DFT results

Formula & Symmetry & Functional & abs. cross section per particle volume (small sphere in water, 400–700 nm) [μm²/μm³] & abs. cross section per particle volume (small sphere in water, 700–1350 nm) [μm²/μm³] \\
\hline
Y3Au4Ga2 & C2/m, no. 12 & r2SCAN & 25 & 5.5 \\
Ca2Pt2Au & C2/c, no. 15 & r2SCAN & 18 & 7.1 \\
BaPtIn & C2/m, no. 12 & r2SCAN & 26 & 6.3 \\
TiVH4 & P4/mmm, no. 123 & r2SCAN & 20 & 5.4 \\
TiNiAl2 & P4/mmm, no. 123 & r2SCAN & 16 & 5.5 \\
Mg5HfPd6 & Immm, no. 71 & r2SCAN & 25 & 4.0 \\
Ca3Mg2Sb4 & C2/m, no. 12 & r2SCAN+rVV10 & 5.3 & 1.3 \\
Nb4ZnC2S & P-6m2, no. 187 & r2SCAN & 15 & 4.2 \\
Y2MgGa & P4/mmm, no. 123 & r2SCAN & 17 & 4.0 \\
RhIr2InB & P4/mmm, no. 123 & r2SCAN & 13 & 3.6 \\
ordered Ga0.5Al0.5 & I4_1/amd, no. 141 & r2SCAN & 1.8 & 0.76 \\
La3Pt2Ga3 & Cmcm, no. 63 & r2SCAN & 24 & 5.7 \\
RhPt3Al4 & R3, no. 146 & r2SCAN & 16 & 6.1 \\
Mg4Zn2Al & R-3m, no. 166 & r2SCAN & 7.7 & 2.3 \\
LaY4Pd5 & P4/mmm, no. 123 & r2SCAN & 29 & 8.3 \\
Mg2IrGa & P6_3/mmc, no. 194 & r2SCAN & 20 & 9.8 \\
Au7Zn5 & C2/m, no. 12 & r2SCAN & 19 & 1.9 \\
La2AlSb4 & P-4m2 & r2SCAN+rVV10 & 11 & 7.9 \\
Cu2NiAl & P4/mmm, no. 123 & r2SCAN & 20 & 5.6 \\
Ba3Cu3Zn8 & Immm, no. 71 & r2SCAN & 22 & 6.4 \\
HoRh6Ge4 & P-6m2, no. 187 & r2SCAN & 14 & 4.5 \\
LaY2Al2 & P4/mbm & r2SCAN & 22 & 6.1 \\
CaRhIr & Imma & r2SCAN & 12 & 2.6 \\
Ca2Au2Ga3 & C2/m & r2SCAN & 18 & 4.7 \\